Q: What does r²SCAN+DMFT at 600 K with a fixed double counting, paramagnetic give for MoCr3C2 (P-3m1) (double counting: fixed, bands: r2scan, kelvin: 600)?
A: The paramagnetic DMFT band gap is 0.0 eV, the DMFT mass enhancement is 1.38, the linear specific-heat coefficient γ (DMFT, per f.u.) is 15.2 mJ/(mol K²), the max. long-lived local moment m_z (DMFT, PM phase) is 0.35 Bohr magnetons and the highest DMFT-calculated instantaneous local moment along the quantization axis is 2.00 Bohr magnetons.

Task: estimate the r2SCAN meta-GGA result for HfPdP (P-62m).
Answer: bulk modulus K 174 GPa